Calculated properties

HSE06 with r2SCAN's spin-orbit shift run on 2D heterostructure MoSe2/ZrSe2 finished: theoretical lower sheet's gap = 1.08 eV, theoretical upper sheet's gap = 1.79 eV
HSE06 with r2SCAN's spin-orbit shift run on 2D heterostructure PbO/ZrSe3 finished: theoretical lower sheet's gap = 1.22 eV, theoretical upper sheet's gap = 3.56 eV
HSE06 with r2SCAN's spin-orbit shift run on 2D heterostructure HfSe3/ZrNCl finished: theoretical lower sheet's gap = 2.88 eV, theoretical upper sheet's gap = 1.05 eV
HSE06 with r2SCAN's spin-orbit shift run on 2D heterostructure HfSeS/PdSe2 finished: theoretical lower sheet's gap = 2.252 eV, theoretical upper sheet's gap = 1.411 eV
HSE06 with r2SCAN's spin-orbit shift run on 2D heterostructure HfS2/MoSTe (remark: unreliable, as it has next to no gap) finished: theoretical lower sheet's gap = 1.49 eV, theoretical upper sheet's gap = 2.01 eV
HSE06 with r2SCAN's spin-orbit shift run on 2D heterostructure ZrNBr/HfS3 finished: theoretical lower sheet's gap = 1.937 eV, theoretical upper sheet's gap = 2.579 eV
HSE06 with r2SCAN's spin-orbit shift run on 2D heterostructure WTeSe/W0.5Mo0.5Te2 finished: theoretical lower sheet's gap = 1.286 eV, theoretical upper sheet's gap = 1.493 eV
HSE06 with r2SCAN's spin-orbit shift run on CdCl2 on phosphorene finished: theoretical lower sheet's gap = 1.55 eV, theoretical upper sheet's gap = 5.39 eV
HSE06 with r2SCAN's spin-orbit shift run on 2D heterostructure SbI3/MoSi2N4 finished: theoretical lower sheet's gap = 2.40 eV, theoretical upper sheet's gap = 2.42 eV
HSE06 with r2SCAN's spin-orbit shift run on WTeSe on ZrS2 finished: theoretical lower sheet's gap = 1.981 eV, theoretical upper sheet's gap = 1.493 eV
HSE06 with r2SCAN's spin-orbit shift run on 2D heterostructure BiI3/Sb2Te3 finished: theoretical lower sheet's gap = 0.718 eV, theoretical upper sheet's gap = 2.16 eV
HSE06 with r2SCAN's spin-orbit shift run on 2D heterostructure WSi2N4/ZrS2 (remark: unreliable, as it has next to no gap) finished: theoretical lower sheet's gap = 1.98 eV, theoretical upper sheet's gap = 2.73 eV
HSE06 with r2SCAN's spin-orbit shift run on 2D heterostructure PdS2/ZrSeS finished: theoretical lower sheet's gap = 1.376 eV, theoretical upper sheet's gap = 2.214 eV
HSE06 with r2SCAN's spin-orbit shift run on PtTe2 on BiITe (remark: unreliable, as it has next to no gap) finished: theoretical lower sheet's gap = 1.17 eV, theoretical upper sheet's gap = 0.646 eV
HSE06 with r2SCAN's spin-orbit shift run on 2D heterostructure antimonene/MoTeSe finished: theoretical lower sheet's gap = 1.59 eV, theoretical upper sheet's gap = 1.47 eV
HSE06 with r2SCAN's spin-orbit shift run on 2D heterostructure PtSe2/arsenene finished: theoretical lower sheet's gap = 2.117 eV, theoretical upper sheet's gap = 1.741 eV